Sc6Te5 [C2/m] by r2SCAN+SOC => unit-cell volume 568.9 Å³, number of atoms in the cell 22
monoclinic NiCoY3 [C2/m] by r2SCAN => unit-cell volume (20 atoms) 457.2 Å³
tetragonal Zn3Ag6PdRhRu4Ge2Si [P4mm] by r2SCAN => unit-cell volume 264.4 Å³, number of atoms in the cell 18
orthorhombic InLaSe2 [Amm2] by r2SCAN+rVV10 => unit-cell volume 209.5 Å³, number of atoms in the cell 8, volume per atom 26.19 Å³
tetragonal ZnAu2Pd2 [I4/mmm] by PBEsol => unit-cell volume 151.6 Å³, number of atoms in the cell 10
tetragonal Sn2AgMg [P4/mmm] by r2SCAN => unit-cell volume (Z = 1) 90.00 Å³
ferruccite (NaBF4) [Cmcm] by HSE06 => unit-cell volume (24 atoms) 295.1 Å³, volume per atom 12.30 Å³
tetragonal VTiRhO6 [P42nm] by r2SCAN+U => unit-cell volume 184.1 Å³, number of formula units Z 2
rhombohedral AlGa3In3As7 [R3m] by PBEsol => unit-cell volume (hexagonal axes) 1051 Å³, number of atoms in the cell 42
Rb2Mg2AsSb [P4mm] by optPBE-vdW => unit-cell volume 191.1 Å³, number of formula units Z 1
monoclinic bismuth niobate [Cc] by r2SCAN => unit-cell volume (Z = 4) 338.4 Å³
tetragonal Ti2Sb [I4/mmm] by PBE => unit-cell volume 228.2 Å³, number of atoms in the cell 12